Q: What does LDA give for GeSSe (P3m1)?
A: The unit cell volume is 60.10 Å³ and the number of formula units Z is 1.

Q: What does r²SCAN+D3(BJ) give for Zn3RuCdCa (R3m)?
A: The unit-cell volume (hexagonal axes) is 303.0 Å³ and the number of formula units Z is 3.

Q: What does r²SCAN+rVV10 give for Bi2SSe2 (R-3m)?
A: The unit cell volume (hexagonal axes, Z = 3) is 420.6 Å³ and the volume per atom is 28.04 Å³.

Task: estimate the r²SCAN result for 6H hexagonal perovskite Ta2SrBa3O9.
Answer: conventional cell volume (30 atoms) 497.5 Å³ and volume per atom 16.58 Å³

Task: estimate the rev-vdW-DF2 result for ordered GaI0.5Br0.5 (C2/m).
Answer: unit-cell volume 558.2 Å³ and number of atoms in the cell 16

Task: estimate the r²SCAN+rVV10 result for fcc nickel.
Answer: cell volume V (4 atoms) 41.64 Å³ and volume per atom 10.41 Å³

Q: What does MACE-MPA-0 (machine-learned potential) give for MgGaInO4 (R3m)?
A: The unit cell volume (hexagonal axes, 21 atoms) is 253.6 Å³.

Task: estimate the r²SCAN+D3(BJ)-ATM result for ZnAuCsTe2 (Cmme).
Answer: unit cell volume (Z = 4) 683.4 Å³

Task: estimate the r²SCAN+SOC result for GaAlIn2Se4 (I-42m).
Answer: unit cell volume 411.7 Å³ and number of atoms in the cell 16

Task: estimate the PET-OMat-S (machine-learned potential) result for Pt2CoSi6 (Immm).
Answer: volume of the conventional unit cell (Z = 2) 271.0 Å³ and volume per atom 15.06 Å³

Q: What does PET-OMat-S (machine-learned potential) give for W2InRbO8 (P-3m1)?
A: The unit cell volume (12 atoms) is 244.2 Å³ and the volume per atom is 20.35 Å³.

Task: estimate the HSE03 result for Co4Ni (I4/m).
Answer: unit cell volume 114.6 Å³ and number of formula units Z 2

Q: What does Stillinger-Weber (force field) give for Zn7Se6Te (R3m)?
A: The unit cell volume (hexagonal axes, 42 atoms) is 995.3 Å³.

Q: What does PBEsol give for BaCrO4 (barium chromate(VI)) (Cmcm)?
A: The cell volume (Z = 4) is 419.9 Å³.

Task: estimate the GFN1-xTB (tight binding) result for W3S5Te (Cm) (remark: doubtful: it relaxed to a cell whose proportions differ from the given one's by over 8%).
Answer: unit cell volume 315.0 Å³, number of formula units Z 2 and volume per atom 17.50 Å³

Q: What does r²SCAN give for Sc3S4 (C2/m)?
A: The volume of the conventional unit cell (Z = 2) is 282.1 Å³.